Computed values

At the DFT-PBEsol level, orthorhombic FeGaIn [#47] (remark: doubtful) shows a net magnetic moment of 0.10 μB/formula unit.